Formula, Space group, Functional, Result
Ni3Co2Sb(PO4)6, P1, r2SCAN+U, unit cell volume (36 atoms) 431.3 Å³; volume per atom 11.98 Å³
TiPd2Te2, #122, r2SCAN+rVV10, unit cell volume (20 atoms) 461.2 Å³
LaEuP2O8, I-4m2, PET-OMat-S (machine-learned potential), volume of the unit cell 329.3 Å³; number of formula units Z 2
Pb2OSe, #115, DFT-LDA, volume of the unit cell 89.45 Å³; number of formula units Z 1